{"compound": "trigonal Dy2O2(CN2)", "space_group": "P-3m1, no. 164", "method": "DFT (r2SCAN)", "⟨q_Bader⟩(Dy) [e]": 2.18, "⟨q_Bader⟩(C) [e]": 1.76, "⟨q_Bader⟩(O) [e]": -1.40, "⟨q_Bader⟩(N) [e]": -1.66}
{"compound": "BaIn2Sn2", "space_group": "I4/mmm", "method": "DFT (r2SCAN)", "Re εr at 633 nm wavelength": -1.1, "imaginary part of the dielectric function at 633 nm": 24}
{"compound": "tetragonal NbW", "space_group": "P4/nmm, no. 129", "method": "DFT (r2SCAN)", "first-neighbor distance r(W–W) [Å]": 2.77, "nearest-neighbour Nb–W distance [Å]": 2.78, "first-neighbor distance r(Nb–Nb) [Å]": 2.81}
{"compound": "rhombohedral HoZnPO", "space_group": "R-3m, no. 166", "method": "DFT (r2SCAN)", "oxygen electric field gradient (Vzz) [×10²¹ V/m²]": -1.93, "EFG asymmetry parameter η at the O site": 0.00, "absolute value of eQV_zz/h at the oxygen nucleus [MHz]": 1.20, "O NQR frequency ν_NQR (highest line) [MHz]": 0.359}